| crystal | symmetry | theory | remark | result |
|---|---|---|---|---|
| monoclinic Pu2Br2F3 | #12 | r2SCAN shifted to the HSE06 gap | - | computed blueshift of the absorption onset from the bandgap 0.06 eV; threshold energy for direct absorption of 10 per micrometer 1.85 eV; theoretical maximum power conversion efficiency of a 0.5 μm thick solar cell from direct absorption 22.8 % |
| rhombohedral K3Cu3P2 | #166 | r2SCAN shifted to the HSE06 gap | - | computed blueshift of the absorption onset from the bandgap 0.02 eV; threshold energy for direct absorption of 10 per micrometer 2.40 eV; α at 589 nm (direct transitions only) 1.1 per μm; theoretical maximum power conversion efficiency of a 0.5 μm thick solar cell from direct absorption 20.4 % |
| AgZnRuF6 | P-31c | r2SCAN shifted to the HSE06 gap | - | computed blueshift of the absorption onset from the bandgap 0.01 eV; threshold energy for direct absorption of 10 per micrometer 5.28 eV; α at 589 nm (direct transitions only) 0.00 per μm; theoretical maximum power conversion efficiency of a 0.5 μm thick solar cell from direct absorption 4.8 % |
| LiTl2GaI4 | P2/m | r2SCAN+rVV10 shifted to the HSE06 gap | - | computed blueshift of the absorption onset from the bandgap 0.34 eV; threshold energy for direct absorption of 10 per micrometer 3.09 eV; α at 589 nm (direct transitions only) 0.31 per μm; theoretical maximum power conversion efficiency of a 0.5 μm thick solar cell from direct absorption 15.2 % |
| orthorhombic BaPdSc2Se4 | #63 | r2SCAN shifted to the HSE06 gap | - | computed blueshift of the absorption onset from the bandgap 0.18 eV; threshold energy for direct absorption of 10 per micrometer 2.15 eV; α at 589 nm (direct transitions only) 8.8 per μm; theoretical maximum power conversion efficiency of a 0.5 μm thick solar cell from direct absorption 27.3 % |
| monoclinic RbAgCoCl6 | #5 | r2SCAN+U+rVV10 shifted to the HSE06 gap | - | computed blueshift of the absorption onset from the bandgap 0.22 eV; threshold energy for direct absorption of 10 per micrometer 1.99 eV; α at 589 nm (direct transitions only) 23 per μm; theoretical maximum power conversion efficiency of a 0.5 μm thick solar cell from direct absorption 26.7 % |
| Fr2PuO4 | I4/mmm | r2SCAN shifted to the HSE06 gap | - | computed blueshift of the absorption onset from the bandgap 0.31 eV; threshold energy for direct absorption of 10 per micrometer 3.32 eV; α at 589 nm (direct transitions only) 0.00 per μm; theoretical maximum power conversion efficiency of a 0.5 μm thick solar cell from direct absorption 6.5 % |
| tetragonal KAuC2 | #123 | r2SCAN shifted to the HSE06 gap | - | computed blueshift of the absorption onset from the bandgap 0.46 eV; threshold energy for direct absorption of 10 per micrometer 3.27 eV; α at 589 nm (direct transitions only) 0.00 per μm; theoretical maximum power conversion efficiency of a 0.5 μm thick solar cell from direct absorption 2.4 % |
| tetragonal Cu6TaVSe8 | #115 | r2SCAN shifted to the HSE06 gap | - | computed blueshift of the absorption onset from the bandgap 0.45 eV; threshold energy for direct absorption of 10 per micrometer 2.45 eV; α at 589 nm (direct transitions only) 0.13 per μm; theoretical maximum power conversion efficiency of a 0.5 μm thick solar cell from direct absorption 13.9 % |
| monoclinic CsLiPbS2 | #12 | r2SCAN+rVV10 shifted to the HSE06 gap | - | computed blueshift of the absorption onset from the bandgap 0.08 eV; threshold energy for direct absorption of 10 per micrometer 3.46 eV; α at 589 nm (direct transitions only) 0.00 per μm; theoretical maximum power conversion efficiency of a 0.5 μm thick solar cell from direct absorption 8.3 % |
| monoclinic Bi2CrSe4Cl | #12 | r2SCAN+rVV10 shifted to the HSE06 gap | - | computed blueshift of the absorption onset from the bandgap 0.41 eV; threshold energy for direct absorption of 10 per micrometer 2.14 eV; α at 589 nm (direct transitions only) 8.2 per μm; theoretical maximum power conversion efficiency of a 0.5 μm thick solar cell from direct absorption 22.1 % |
| triclinic Tl2MnAcCl8 | #2 | r2SCAN+U+rVV10 shifted to the HSE06 gap | - | computed blueshift of the absorption onset from the bandgap 0.16 eV; threshold energy for direct absorption of 10 per micrometer 2.98 eV; α at 589 nm (direct transitions only) 2.5 per μm; theoretical maximum power conversion efficiency of a 0.5 μm thick solar cell from direct absorption 22.3 % |
| tetragonal TbCrO4 | #88 | r2SCAN+U shifted to the HSE06 gap | 4f levels left out | computed blueshift of the absorption onset from the bandgap 0.45 eV; threshold energy for direct absorption of 10 per micrometer 2.67 eV; α at 589 nm (direct transitions only) 0.00 per μm; theoretical maximum power conversion efficiency of a 0.5 μm thick solar cell from direct absorption 6.2 % |
| monoclinic Ca2ZnN2 | #12 | r2SCAN shifted to the HSE06 gap | - | computed blueshift of the absorption onset from the bandgap 0.05 eV; threshold energy for direct absorption of 10 per micrometer 2.61 eV; α at 589 nm (direct transitions only) 4.6 per μm; theoretical maximum power conversion efficiency of a 0.5 μm thick solar cell from direct absorption 30.5 % |
| orthorhombic Rb2Ag2SeS | #38 | r2SCAN+rVV10 shifted to the HSE06 gap | - | computed blueshift of the absorption onset from the bandgap 0.19 eV; threshold energy for direct absorption of 10 per micrometer 3.07 eV; α at 589 nm (direct transitions only) 0.00 per μm; theoretical maximum power conversion efficiency of a 0.5 μm thick solar cell from direct absorption 6.6 % |
| trigonal AgRuTeO6 | #163 | r2SCAN shifted to the HSE06 gap | - | computed blueshift of the absorption onset from the bandgap 0.04 eV; threshold energy for direct absorption of 10 per micrometer 1.52 eV; α at 589 nm (direct transitions only) 34 per μm; theoretical maximum power conversion efficiency of a 0.5 μm thick solar cell from direct absorption 29.6 % |